When PdCuAl<sub>3</sub> (space group P3m1) is calculated with DFT-r2SCAN, the energy above hull is 0.0 meV/atom, the cohesive energy is 4.27 eV/atom, the states at Fermi level is 0.18 per eV per atom, the unenhanced Sommerfeld coefficient is 2.15 mJ/(mol K²) and the density is 5.45 g/cm³. When AuCrSnSe<sub>3</sub> (space group Cmcm) is calculated with DFT-r2SCAN, the vibrational entropy (50 K) is 40.2 J/(mol K), the vibrational entropy (100 K) is 99.6 J/(mol K), the vibrational entropy (200 K) is 186.0 J/(mol K), the vibrational entropy (298 K) is 242.4 J/(mol K), the vibrational entropy (600 K) is 344.4 J/(mol K) and the vibrational entropy (1000 K) is 420.6 J/(mol K). When Y<sub>3</sub>Cu<sub>2</sub>Au (space group P4/mmm) is calculated with DFT-r2SCAN, the energy above hull is 29 meV/atom, the cohesive energy is 4.38 eV/atom, the states at Fermi level is 0.53 per eV per atom, the unenhanced Sommerfeld coefficient is 7.56 mJ/(mol K²), the density is 7.58 g/cm³ and the formation energy with spin-orbit coupling is -0.461 eV/atom. We ran r2SCAN+rVV10 on an amorphous solid of 25.7% As, 4.3% Ge, 11.4% Pb, 58.6% Se by atoms (remark: a learned potential made the glass) and found that its vibrational entropy at 300 K is 5.27 k_B per atom and its zero-point energy is 23.9 meV/atom. When Fe<sub>3</sub>InSn<sub>2</sub> (space group P6/mmm) (P = 12 GPa) is calculated with PBEsol+DMFT, the electronic heat capacity coefficient γ is 165.60 mJ/(mol K²). When PtCuZn2 (space group Pmmn) is calculated with DFT-r2SCAN, the energy above hull is 0.0 meV/atom, the cohesive energy is 3.53 eV/atom, the states at Fermi level is 0.31 per eV per atom, the unenhanced Sommerfeld coefficient is 2.92 mJ/(mol K²), the density is 12.04 g/cm³ and the formation energy with spin-orbit coupling is -0.380 eV/atom. When Y<sub>2</sub>Ni<sub>2</sub>IBr (space group P3m1) is calculated with r2SCAN+rVV10, the energy above hull is 3 meV/atom, the cohesive energy is 4.65 eV/atom, the states at Fermi level is 0.61 per eV per atom, the unenhanced Sommerfeld coefficient is 8.64 mJ/(mol K²), the density is 5.55 g/cm³ and the formation energy with spin-orbit coupling is -1.071 eV/atom. We ran DFT-r2SCAN on Zr5In4 (space group P63/mcm) and found that its energy above hull is 29 meV/atom, its cohesive energy is 4.61 eV/atom, its states at Fermi level is 0.78 per eV per atom, its unenhanced Sommerfeld coefficient is 16.47 mJ/(mol K²) and its density is 7.54 g/cm³. When NaBaNb<sub>2</sub>O<sub>6</sub> (space group P4/mmm) is calculated with PBEsol+DMFT, the electronic heat capacity coefficient γ is 6.15 mJ/(mol K²). We ran DFT-r2SCAN on Ti6MoIn5 (space group C2/m) and found that its energy above hull is 60 meV/atom, its cohesive energy is 4.02 eV/atom, its states at Fermi level is 0.61 per eV per atom, its unenhanced Sommerfeld coefficient is 17.2 mJ/(mol K²) and its density is 7.12 g/cm³. When Rh<sub>3</sub>PO<sub>7</sub> (space group R3m) is calculated with PBEsol+DMFT, the electronic heat capacity coefficient γ is 25.46 mJ/(mol K²). We ran DFT-r2SCAN on Y8PtSe3S4 (space group R-3m) and found that its energy above hull is 15 meV/atom, its cohesive energy is 5.69 eV/atom, its states at Fermi level is 0.37 per eV per atom, its unenhanced Sommerfeld coefficient is 14.1 mJ/(mol K²), its density is 5.79 g/cm³ and its formation energy with spin-orbit coupling is -2.063 eV/atom. When Hf<sub>2</sub>Mn<sub>3</sub>Fe (space group R-3m) (+1.5% isotropic strain within the (10-10) plane) is calculated with PBEsol+DMFT, the electronic heat capacity coefficient γ is 51.168 mJ/(mol K²). When Cr<sub>5</sub>RuRh<sub>6</sub> (space group Immm) is calculated with DFT-r2SCAN, the cohesive energy is 4.83 eV/atom, the states at Fermi level is 0.91 per eV per atom, the unenhanced Sommerfeld coefficient is 25.7 mJ/(mol K²) and the density is 9.98 g/cm³. We ran DFT-r2SCAN on Pd3Al (space group I4/mcm) and found that its energy above hull is 12 meV/atom, its cohesive energy is 4.61 eV/atom, its states at Fermi level is 0.41 per eV per atom, its unenhanced Sommerfeld coefficient is 3.88 mJ/(mol K²) and its density is 9.88 g/cm³. We ran DFT-r2SCAN on Sc<sub>3</sub>Pd<sub>4</sub>Sn<sub>4</sub> (space group Immm) and found that its energy above hull is 87 meV/atom, its cohesive energy is 4.50 eV/atom, its states at Fermi level is 0.66 per eV per atom, its unenhanced Sommerfeld coefficient is 17.2 mJ/(mol K²), its density is 7.77 g/cm³ and its formation energy with spin-orbit coupling is -0.722 eV/atom. When SbSe<sub>2</sub> (space group C2/m) is calculated with r2SCAN+rVV10, the vibrational entropy (50 K) is 22.5 J/(mol K), the vibrational entropy (100 K) is 54.6 J/(mol K), the vibrational entropy (200 K) is 99.0 J/(mol K), the vibrational entropy (298 K) is 127.2 J/(mol K), the vibrational entropy (600 K) is 178.5 J/(mol K) and the vibrational entropy (1000 K) is 216.6 J/(mol K). When CuPd<sub>2</sub> (space group I4/mmm) is calculated with DFT-PBEsol, the lowest optical phonon at the zone centre (negative if imaginary) is 130.2 cm⁻¹, the mean linear thermal expansion coefficient at 300 K is 11.28 10⁻⁶/K, the mean Grüneisen parameter at 300 K is 2.159, the heat capacity at constant pressure at 300 K is 74.73 J/(mol K) and the entropy at 298.15 K is 103.80 J/(mol K). We ran r2SCAN+rVV10 on Si glass (mass density 2.378 g cm⁻³) (remark: a learned potential made the glass) and found that its vibrational entropy at 300 K is 2.45 k_B per atom and its zero-point energy is 59.6 meV/atom. When Zr<sub>4</sub>AgIn<sub>3</sub> (space group I4/mmm) is calculated with DFT-r2SCAN, the energy above hull is 25 meV/atom, the cohesive energy is 4.43 eV/atom, the states at Fermi level is 0.84 per eV per atom, the unenhanced Sommerfeld coefficient is 15.84 mJ/(mol K²) and the density is 7.94 g/cm³. We ran DFT-r2SCAN on La<sub>5</sub>Au<sub>3</sub>Al<sub>17</sub> (space group I4mm) and found that its energy above hull is 1 meV/atom, its cohesive energy is 4.23 eV/atom, its states at Fermi level is 0.27 per eV per atom, its unenhanced Sommerfeld coefficient is 16.0 mJ/(mol K²), its density is 5.52 g/cm³ and its formation energy with spin-orbit coupling is -0.602 eV/atom. We ran PBEsol+DMFT on Ru<sub>2</sub>GeGa (space group P4/mmm) and found that its electronic heat capacity coefficient γ is 6.088 mJ/(mol K²). We ran r2SCAN+U on YNi<sub>2</sub>SbO<sub>6</sub> (space group R3) and found that its vibrational entropy (50 K) is 8 J/(mol K), its vibrational entropy (100 K) is 39 J/(mol K), its vibrational entropy (200 K) is 115 J/(mol K), its vibrational entropy (298 K) is 184 J/(mol K), its vibrational entropy (600 K) is 335 J/(mol K) and its vibrational entropy (1000 K) is 456 J/(mol K). We ran DFT-r2SCAN on Li6GeBr8 (space group Fm-3m) and found that its isochoric heat capacity (50 K) is 160 J/(mol K), its isochoric heat capacity (100 K) is 276 J/(mol K), its isochoric heat capacity (200 K) is 342 J/(mol K), its isochoric heat capacity (298 K) is 358 J/(mol K), its isochoric heat capacity (600 K) is 370 J/(mol K) and its isochoric heat capacity (1000 K) is 372 J/(mol K).